Computed values

NbNiSn in F-43m, No. 216 / TPSS / unit cell volume: 212.4 Å³ / number of formula units Z: 4
TaNb3Ga2B2 in P3m1, No. 156 / r²SCAN / unit-cell volume: 120.4 Å³ / number of formula units Z: 1 / volume per atom: 15.05 Å³
Ga2AlAs3 in Cm, No. 8 / MACE-MPA-0 (machine-learned potential) / unit cell volume (Z = 4): 567.7 Å³ / volume per atom: 23.65 Å³
SrNbPSe2 in P4/mmm / LAK / volume of the conventional unit cell: 130.5 Å³ / number of atoms in the cell: 5